Computed values

Ta5Rh in Cmmm by r²SCAN -> shortest Ta–Rh bond length 2.76 Å, shortest Ta–Ta distance 2.80 Å
SrCu2O2 in I41/amd, -1% [001] uniaxial strain by r²SCAN -> cell volume per atom 15 Å^3/atom
HfCoIrZn in F-43m by r²SCAN -> calculated energy gap 0.0 eV
RuO(PO4) in C2/c, at T = 600 K by r²SCAN -> lattice thermal conductivity κ_L of an individual 100 nm crystallite along the a axis 4.8 W/mK, lattice contribution to the thermal conductivity along b within one grain of size 100 nm 1.9 W/mK, intragranular κ_lat along the c axis (grain size 100 nm) 6.2 W/mK
Mg6Sn2Si in Immm by HSE06 + SOC -> Seebeck coefficient S (undoped, DOS scattering, 300 K) 117 uV/K, Seebeck coefficient S (undoped, DOS scattering, 600 K) 25 uV/K, Seebeck coefficient S (undoped, DOS scattering, 900 K) -16 uV/K
CsPb2MnCl8 in P-1 by r2SCAN+U+rVV10 -> shortest Mn–Cl bond length 2.30 Å, shortest Pb–Cl bond length 2.74 Å, shortest Cs–Cl bond length 3.46 Å
Y4C5 in Pbam, (110) slab by RPBE -> RPBE molecular adsorption energy of H2 -0.07 eV
Zn2Si2P3Sb in C2, constrained to the Zn2Si2As3Sb lattice by LDA -> CBM effective mass 0.14 mₑ
TiSn2Se6 in C2/m by r2SCAN+rVV10 -> shear elastic modulus 18.6 GPa, E 46.7 GPa, transverse contraction ratio 0.26, mass per unit volume 5.50 g cm⁻³, hydrostatic bulk modulus 25.8 GPa, universal elastic anisotropy index 4.5
Cu2ZnSiSe3S in Cm by r²SCAN -> F_vib including zero-point energy at 50 K 34 meV atom⁻¹, F_vib including zero-point energy at 100 K 30 meV atom⁻¹, F_vib including zero-point energy at 200 K 11 meV atom⁻¹, F_vib including zero-point energy at 298 K -18 meV atom⁻¹, F_vib including zero-point energy at 600 K -150 meV atom⁻¹, F_vib including zero-point energy at 1000 K -385 meV atom⁻¹
BiZn2VO6 in P-1 by r²SCAN -> 1D u_rms(Bi) at 298 K 0.084 Å, 1D u_rms(Zn) at 298 K 0.097 Å, 1D u_rms(V) at 298 K 0.078 Å, 1D u_rms(O) at 298 K 0.103 Å
BaCuIn2Ge in I4mm by r²SCAN -> EFG V_zz (Ge) -2.63 ×10²¹ V/m², asymmetry parameter of the electric field gradient at Ge 0.00, Ge quadrupolar coupling magnitude 12.5 MHz, highest Ge NQR frequency 2.08 MHz
In0.125Ga0.875N/In0.3125Al0.6875N on GaN(10−10) by HSE06 + SOC -> E_c(second layer) - E_c(first layer) 0.145 eV, calculated E_g(first layer) 2.77 eV, calculated E_g(second layer) 3.02 eV
Cs4Au2PAs in Amm2 by PET-MAD-S 1.6 (machine-learned potential) -> cell volume per atom 36 Å^3/atom
ZnCo4S8 in F-43m by r²SCAN -> average atomic basin volume of zinc from Bader analysis 13.1 Å³, average atomic basin volume of cobalt from Bader analysis 9.1 Å³, average atomic basin volume of sulfur from Bader analysis 20.4 Å³
Sc2CdC in P4/nmm by PBEsol -> bulk modulus 96 GPa
Ca2CuZnO4 in P4/mmm by PBEsol -> minimum optical phonon frequency ω_min at the Γ point (imaginary modes negative) -109.0 1/cm
ordered In0.2Ga0.8P in R3m by PET-OMat-S (machine-learned potential) -> cell volume per atom 22 Å^3/atom
KCrP2Se4S3 in C2 by r2SCAN+rVV10 -> occupation n_3p per K atom 6.0, mean energy of the filled potassium 3p states measured from the valence band edge -13.39 eV, occupation n_3d per Cr atom 4.7, mean energy of the filled chromium 3d states measured from the valence band edge -1.76 eV, occupation n_3p per P atom 2.9, occupation n_4p per Se atom 4.5
ScTi3N4 in R-3m by PBEsol -> cell volume per atom 10 Å^3/atom
TiVI6 in P-31m, constrained to the ZrVI6 lattice by r²SCAN -> net magnetization 0.4 Bohr magnetons per atom
InBi in Pmmn, (010) slab, slab thickness = 8.5 Å by HSE06 (remark: doubtful: it includes the strain energy of another functional's geometry) -> surface energy σ 0.4 J/m2
Ca3MgS2O2 in Cmmm by r²SCAN -> average nearest-neighbor distance around S (CN = 6) 2.629 Å
HeZn6O6 in Pm-3 by r²SCAN -> E_above_hull 98 meV atom⁻¹, cohesive energy of the solid 3.40 eV atom⁻¹, mass per unit volume 4.70 g cm⁻³